formula, symmetry, case, functional, remark, result, expt.
Sr3Ga2As4, C2/c, "(110) surface, ending in half a plane of Sr over As, from the bulk band edges", HSE06, -, surface electron affinity 1.82 eV, -
GaPO₃S, P1, evaluated at temperature T = 600 K, r2SCAN, -, cubic forces at classical thermal displacements percent of harmonic 20, -
ordered PbHgS₀.₅Se₁.₅, Cm, -, PBEsol, -, formation energy -0.32 eV per atom, -
ordered Sn₀.₅Si₀.₅O₂, P312, "+3% (0001) biaxial strain, out-of-plane dimension fixed", PBEsol, doubtful, hole mass (harmonic mean over directions) 4.433 m_e, -
ordered In₀.₇₅Ga₀.₂₅Se₀.₅S₀.₅, Cm, P = 3 GPa, PET-OMAD-S+D3(BJ) (machine-learned potential), without LO-TO splitting, highest zone-center phonon 300 cm⁻¹, -
RhPtZn₆, Fmmm, -, r2SCAN, -, plasma frequency 6.26 eV; rms Fermi velocity 8.08 ×10⁵ m/s; resistivity times mean free path 10.7 ×10⁻¹⁶ Ω m²; lowest plasma frequency 5.46 eV; highest plasma frequency 6.80 eV; resistivity times mean free path along best axis 9.23 ×10⁻¹⁶ Ω m², -
bridgmanite (magnesium metasilicate), -, Si_Mg, r2SCAN with HSE06 band edges, further charges may be stable, zero phonon line (hole capture at charge +1) 4.88 eV; relaxation energy (hole capture at charge +1) 1.81 eV; mean phonon energy (hole capture at charge +1) 74 meV; lower bound on the Huang Rhys factor (hole capture at charge +1) 24.4; classical barrier to nonradiative capture (hole capture at charge +1) 1.31 eV; emission peak if radiative (hole capture at charge +1) 3.07 eV, -
ordered In₀.₈Al₀.₂P, I-4m2, -, r2SCAN, -, hole mass (harmonic mean over directions) 0.221 m_e, -
NiRh₄ZnIn₂, P4/mmm, -, r2SCAN + spin-orbit coupling, -, "orbital moments (spins along c, Ni) 0.088 μB; orbital moments (spins along a, Ni) 0.094 μB", -
P-6m2 MoP(10-11) on F-43m LuNiSb(110), -, -, r2SCAN+rVV10, this method failed a lab check: work of separation, work of separation 2.67 J/m², -
MgRh₂Bi, P4/mmm, -, r2SCAN, -, unscreened plasma energy of free electrons 5.65 eV; least unscreened plasma energy over polarisations 4.49 eV; lowest plasmon 15.80 eV; sunlight absorbed by an opaque piece 41 %; daylight through a 10 nm film 21 %; width of hyperbolic range 0.00 eV, -
GdAgP₄O₁₂, P2₁/c, -, r2SCAN, -, effective density of valence states at 300 K 2.1e+21 per cm³; distance to the next valence band of its spin 0.00 eV; distance to the valence top of the other spin 0.00 eV, -
dreyerite (BVO), -, -, r2SCAN, -, strongest Raman line 877 cm-1; strongest Raman line percent of area 35; strongest Raman line efficiency 1100 ×10⁻⁹ per cm per sr; total Raman efficiency 3200 ×10⁻⁹ per cm per sr; mean electronic permittivity 5.33, -
KTlCoCl₄, P2₁/m, -, r2SCAN+U+rVV10, -, Neel temperature 1.1 K; mean field temperature 3.6 K; Curie Weiss temperature -4.8 K, -
K₂TlTe₂, Ibam, -, r2SCAN+rVV10, -, interband ε2 (0.5 eV) 4.4; interband ε2 (0.75 eV) 0.91; interband ε2 (1 eV) 0.01; interband ε2 (1.25 eV) 1.1; interband ε2 (1.5 eV) 4.5; interband ε2 (2 eV) 4.2, -
CuMg2AlSe4, I-42m, Er replacing Cu, r2SCAN with HSE06 band edges, 4f levels left out, transition level above valence band (+2/+1) 1.77 eV; transition level below conduction band (+2/+1) 0.94 eV, -
strontium dicarbide (SrC₂), C2/m, -, r2SCAN, -, energy above hull 8 meV/atom; cohesive energy 5.81 eV/atom; density 3.19 g/cm³, SrC2 (I4/mmm): density = 3.19 g/cm³ (pycnometry)
Sr₃Ag₃Sn, C2/m, -, r2SCAN, -, states at the Fermi level per eV per atom of its element (Sr 4d) 0.45; states at the Fermi level per eV per atom of its element (Ag 4d) 0.035; states at the Fermi level per eV per atom of its element (Sn 5s) 0.026; states at the Fermi level per eV per atom of its element (Sn 5p) 0.68, -
La₂PdIrO₆, Pnma, -, r2SCAN, -, volume 13.6 Å³ per atom, -
AIS (AgInS₂), R-3m, -, PBEsol, -, elastic constant C11 132.2 GPa; elastic constant C12 62.58 GPa; elastic constant C13 62.81 GPa; elastic constant C33 109.5 GPa; elastic constant C44 -3.55 GPa, -
Al4BAs3Sb2, R3m, -, LDA, doubtful: it includes the strain energy of another functional's geometry, formation energy -0.02 eV per atom, -
Tl₅GaCl₆, C2/m, -, r2SCAN+rVV10, -, energy above hull 85 meV/atom; cohesive energy 2.98 eV/atom; density 5.78 g/cm³; formation energy with spin-orbit coupling -1.021 eV/atom, -
CaYPdAu, F-43m, -, r2SCAN, -, colour CIELAB (L*) 77; colour CIELAB (a*) 2; colour CIELAB (b*) 21; colour CIELAB (C*) 21, -
NdCuSb₂, P4/nmm, -, r2SCAN, -, resistivity at 300 K (a) 16 μΩ cm; resistivity at 300 K (c) 160 μΩ cm, -
ordered In₀.₂₅Ga₀.₇₅N (1 1 -1) surface, Cm, "terminated by InGaN₂ over Ga₂N₂, from the bulk band edges", HSE06, -, surface ionization energy 5.47 eV, -
EuNi₅, P6/mmm, -, r2SCAN, -, computed band gap 0.00 eV, -
Sc₃AsS₂, Immm, -, PBEsol, -, density of states within about 0.2 eV of the Fermi level 0.432 states/eV per atom; shear modulus (Hill average) 61.71 GPa; Young's modulus (Hill average) 154.2 GPa; Poisson's ratio (Hill average) 0.249; longitudinal speed of sound in a polycrystal 6.622 km/s; transverse speed of sound in a polycrystal 3.826 km/s, -
Sc₆AsS₃, P2₁/m, -, r2SCAN, -, mean Bader basin volume (Sc) 14.9 Å³; mean Bader basin volume (As) 29.9 Å³; mean Bader basin volume (S) 25.9 Å³, -
PdCu₆Au, P4/mmm, -, r2SCAN, -, states at the Fermi level per eV per atom of its element (Pd 4d) 0.14; states at the Fermi level per eV per atom of its element (Cu 3d) 0.093; states at the Fermi level per eV per atom of its element (Au 5d) 0.048, -
LuZnAl, Imma, -, r2SCAN, "doubtful: the average over energy may be far from the value at the Fermi level itself, and can even change the other way", density of states within about 0.2 eV of the Fermi level 0.579 states/eV per atom, -
VPd₉Sn₂, P4/mmm, -, r2SCAN, -, log moment slope with log volume 1.47; hydrostatic bulk modulus 171 GPa, -
KB3S5, P1, -1.2% uniaxial strain along [010], MACE-MPA-0 (machine-learned potential), -, "energy relative to the unstrained cell 1.332 meV/atom; uniaxial stress, positive in tension -1.420 GPa", -